Q: What does optB88-vdW give for CaLaCd2 (Fm-3m, no. 225)?
A: The cell volume V is 455.7 Å³ and the number of atoms in the cell is 16.

Task: estimate the r2SCAN result for Y3Mg3PtCu2 (P-62m, no. 189).
Answer: cell volume V 192.9 Å³, number of formula units Z 1 and volume per atom 21.43 Å³

Task: estimate the PBEsol result for MgAgPdAu (Pmmm, no. 47).
Answer: cell volume V (Z = 1) 64.03 Å³ and volume per atom 16.01 Å³

Q: What does PET-OMat-S (machine-learned potential) give for Sc2ZrZn (P4/mmm, no. 123)?
A: The cell volume V (Z = 1) is 85.28 Å³.

Task: estimate the r2SCAN result for FeZrO3F2 (C2/c, no. 15).
Answer: cell volume V 342.4 Å³ and number of atoms in the cell 28

Task: estimate the r2SCAN result for ZnTeO3 (Pbca, no. 61).
Answer: cell volume V 576.0 Å³ and number of formula units Z 8

Task: estimate the optB88-vdW result for WSTe (P-3m1).
Answer: cell volume V (Z = 2) 134.6 Å³

Q: What does r2SCAN give for Ti2WB5 (Cmcm, no. 63)?
A: The cell volume V (32 atoms) is 286.7 Å³.